Q: What does r²SCAN give for RbNaTiO3 (C2/c)?
A: The energy above the ground-state hull is 0.0 meV/atom, the crystal binding energy relative to isolated atoms is 5.17 eV per atom and the theoretical density is 3.80 g/cm3.